DFT results

Q: What does HSE06 with spin–orbit coupling give for electrons in Li2O2 [Immm]?
A: The maximum power factor per unit relaxation time (PF/τ) at 300 K is 20 ×10¹⁰ W/(m K² s), the maximum power factor per unit relaxation time (PF/τ) at 600 K is 56 ×10¹⁰ W/(m K² s) and the maximum power factor per unit relaxation time (PF/τ) at 900 K is 92 ×10¹⁰ W/(m K² s).

Q: What does HSE06 with spin–orbit coupling give for p-type carriers in ordered Mg0.5Zn0.5O [P3m1]?
A: The maximum power factor per unit relaxation time (PF/τ) at 300 K is 17 ×10¹⁰ W/(m K² s), the maximum power factor per unit relaxation time (PF/τ) at 600 K is 46 ×10¹⁰ W/(m K² s) and the maximum power factor per unit relaxation time (PF/τ) at 900 K is 68 ×10¹⁰ W/(m K² s).

Q: What does r²SCAN with spin–orbit coupling give for free carriers (electrons) in Sr2PdTiO6 [I4/m] (remark: The undoped crystal's own electrons and holes change the coefficient by 10 μV/K or more up to 10¹⁸ per cm³ at 900 K, and the second set's often at heavier doping and lower temperature too. Those values hang on the gap, and on giving electrons and holes the same relaxation time. r2SCAN usually makes a gap too narrow. HSE06 gives these bands a gap of 2.27 eV)?
A: The (PF/τ)_max (300 K, abs(S) ≥ 100 μV/K) is 25 ×10¹⁰ W/(m K² s).

Task: estimate the HSE06 result for free carriers (electrons) in LaNb7O12 [P2_1/c].
Answer: maximum power factor per unit relaxation time (PF/τ) at 300 K 5.2 ×10¹⁰ W/(m K² s), maximum power factor per unit relaxation time (PF/τ) at 600 K 6.7 ×10¹⁰ W/(m K² s) and maximum power factor per unit relaxation time (PF/τ) at 900 K 7.2 ×10¹⁰ W/(m K² s)

Q: What does r²SCAN with spin–orbit coupling give for holes in P2Te2O9 [Cc]?
A: The maximum power factor per unit relaxation time (PF/τ) at 300 K is 7.1 ×10¹⁰ W/(m K² s), the maximum power factor per unit relaxation time (PF/τ) at 600 K is 9.4 ×10¹⁰ W/(m K² s) and the maximum power factor per unit relaxation time (PF/τ) at 900 K is 10 ×10¹⁰ W/(m K² s).

Task: estimate the HSE06 with spin–orbit coupling result for free carriers (electrons) in K2BaMo2O8 [R-3m].
Answer: maximum power factor per unit relaxation time (PF/τ) at 300 K 12 ×10¹⁰ W/(m K² s), maximum power factor per unit relaxation time (PF/τ) at 600 K 16 ×10¹⁰ W/(m K² s) and maximum power factor per unit relaxation time (PF/τ) at 900 K 16 ×10¹⁰ W/(m K² s)

Task: estimate the HSE06 with spin–orbit coupling result for electrons in Sc(IO3)3 [R-3].
Answer: maximum power factor per unit relaxation time (PF/τ) at 300 K 12 ×10¹⁰ W/(m K² s), maximum power factor per unit relaxation time (PF/τ) at 600 K 15 ×10¹⁰ W/(m K² s) and maximum power factor per unit relaxation time (PF/τ) at 900 K 16 ×10¹⁰ W/(m K² s)

Task: estimate the HSE06 with spin–orbit coupling result for free carriers (electrons) in LiBaAlF6 [P2_1/c].
Answer: maximum power factor per unit relaxation time (PF/τ) at 300 K 3.1 ×10¹⁰ W/(m K² s), maximum power factor per unit relaxation time (PF/τ) at 600 K 8.6 ×10¹⁰ W/(m K² s) and maximum power factor per unit relaxation time (PF/τ) at 900 K 15 ×10¹⁰ W/(m K² s)

Task: estimate the HSE06 with spin–orbit coupling result for free carriers (electrons) in Y2P4O13 [C222_1].
Answer: maximum power factor per unit relaxation time (PF/τ) at 300 K 3.0 ×10¹⁰ W/(m K² s), maximum power factor per unit relaxation time (PF/τ) at 600 K 8.1 ×10¹⁰ W/(m K² s) and maximum power factor per unit relaxation time (PF/τ) at 900 K 12 ×10¹⁰ W/(m K² s)

Task: estimate the HSE06 with spin–orbit coupling result for p-type carriers in ordered ZnSe0.25S0.75 [R3m].
Answer: (PF/τ)_max (600 K, abs(S) ≥ 100 μV/K) 7.4 ×10¹⁰ W/(m K² s)

Q: What does r²SCAN with spin–orbit coupling give for holes in Cs3BAs2 [C2/c]?
A: The maximum power factor per unit relaxation time (PF/τ) at 300 K is 7.3 ×10¹⁰ W/(m K² s), the maximum power factor per unit relaxation time (PF/τ) at 600 K is 8.3 ×10¹⁰ W/(m K² s) and the maximum power factor per unit relaxation time (PF/τ) at 900 K is 9.5 ×10¹⁰ W/(m K² s).

Task: estimate the r²SCAN with spin–orbit coupling result for p-type carriers in Ba3(PSe4)(PO4) [P-1].
Answer: maximum power factor per unit relaxation time (PF/τ) at 300 K 4.5 ×10¹⁰ W/(m K² s), maximum power factor per unit relaxation time (PF/τ) at 600 K 8.0 ×10¹⁰ W/(m K² s) and maximum power factor per unit relaxation time (PF/τ) at 900 K 11 ×10¹⁰ W/(m K² s)

Task: estimate the HSE06 with spin–orbit coupling result for holes in Sn5TeS4 [C2/m].
Answer: (PF/τ)_max (600 K, abs(S) ≥ 100 μV/K) 14 ×10¹⁰ W/(m K² s)

Task: estimate the r²SCAN with spin–orbit coupling result for free carriers (electrons) in MgP2O6 [C2/c].
Answer: maximum power factor per unit relaxation time (PF/τ) at 300 K 3.0 ×10¹⁰ W/(m K² s), maximum power factor per unit relaxation time (PF/τ) at 600 K 8.3 ×10¹⁰ W/(m K² s) and maximum power factor per unit relaxation time (PF/τ) at 900 K 15 ×10¹⁰ W/(m K² s)

Q: What does HSE06 with spin–orbit coupling give for p-type carriers in α-SnTe?
A: The maximum power factor per unit relaxation time (PF/τ) at 300 K is 29 ×10¹⁰ W/(m K² s), the maximum power factor per unit relaxation time (PF/τ) at 600 K is 89 ×10¹⁰ W/(m K² s) and the maximum power factor per unit relaxation time (PF/τ) at 900 K is 150 ×10¹⁰ W/(m K² s).

Task: estimate the HSE06 with spin–orbit coupling result for free carriers (electrons) in SrTeSe2 [Pm].
Answer: maximum power factor per unit relaxation time (PF/τ) at 300 K 4.7 ×10¹⁰ W/(m K² s), maximum power factor per unit relaxation time (PF/τ) at 600 K 16 ×10¹⁰ W/(m K² s) and maximum power factor per unit relaxation time (PF/τ) at 900 K 32 ×10¹⁰ W/(m K² s)

Task: estimate the r²SCAN with spin–orbit coupling result for p-type carriers in CdSc2S4 thiospinel.
Answer: (PF/τ)_max (300 K, abs(S) ≥ 100 μV/K) 13 ×10¹⁰ W/(m K² s)

Task: estimate the r²SCAN with spin–orbit coupling result for electrons in Y2ZnSe4 [Fd-3m] (remark: The undoped crystal's own electrons and holes change the coefficient by 10 μV/K or more up to 10¹⁸ per cm³ at 600 K and up to 10¹⁹ at 900 K, and the second set's often at heavier doping and lower temperature too. Those values hang on the gap, and on giving electrons and holes the same relaxation time. r2SCAN usually makes a gap too narrow. HSE06 gives these bands a gap of 0.91 eV).
Answer: maximum power factor per unit relaxation time (PF/τ) at 300 K 1.8 ×10¹⁰ W/(m K² s), maximum power factor per unit relaxation time (PF/τ) at 600 K 5.0 ×10¹⁰ W/(m K² s) and maximum power factor per unit relaxation time (PF/τ) at 900 K 9.0 ×10¹⁰ W/(m K² s)

Q: What does HSE06 with spin–orbit coupling give for holes in BeGeAsP [Cc]?
A: The (PF/τ)_max (300 K, abs(S) ≥ 100 μV/K) is 7.3 ×10¹⁰ W/(m K² s) and the (PF/τ)_max (600 K, abs(S) ≥ 100 μV/K) is 31 ×10¹⁰ W/(m K² s).

Task: estimate the HSE06 with spin–orbit coupling result for p-type carriers in Na2AuSb [Cmcm].
Answer: (PF/τ)_max (600 K, abs(S) ≥ 100 μV/K) 44 ×10¹⁰ W/(m K² s)

Task: estimate the r²SCAN with spin–orbit coupling result for free carriers (electrons) in defect chalcopyrite CdGa2Te4 [I-4].
Answer: (PF/τ)_max (300 K, abs(S) ≥ 100 μV/K) 11 ×10¹⁰ W/(m K² s)

Task: estimate the HSE06 with spin–orbit coupling result for free carriers (electrons) in NaAl(CO3)(OH)2 [Imma].
Answer: maximum power factor per unit relaxation time (PF/τ) at 300 K 3.8 ×10¹⁰ W/(m K² s), maximum power factor per unit relaxation time (PF/τ) at 600 K 11 ×10¹⁰ W/(m K² s) and maximum power factor per unit relaxation time (PF/τ) at 900 K 20 ×10¹⁰ W/(m K² s)

Task: estimate the r²SCAN with spin–orbit coupling result for p-type carriers in antiperovskite Mg3AsN.
Answer: (PF/τ)_max (300 K, abs(S) ≥ 100 μV/K) 4.9 ×10¹⁰ W/(m K² s) and (PF/τ)_max (600 K, abs(S) ≥ 100 μV/K) 20 ×10¹⁰ W/(m K² s)

Q: What does r²SCAN with spin–orbit coupling give for free carriers (electrons) in Si2Se [Cmcm] (remark: The undoped crystal's own electrons and holes change the coefficient by 10 μV/K or more up to 10¹⁹ per cm³ at 300 K, up to 10¹⁹ at 600 K and up to 10²⁰ at 900 K, and the second set's often at heavier doping and lower temperature too. Those values hang on the gap, and on giving electrons and holes the same relaxation time. r2SCAN usually makes a gap too narrow. HSE06 gives these bands a gap of 0.50 eV)?
A: The (PF/τ)_max (600 K, abs(S) ≥ 100 μV/K) is 13 ×10¹⁰ W/(m K² s) and the (PF/τ)_max (900 K, abs(S) ≥ 100 μV/K) is 21 ×10¹⁰ W/(m K² s).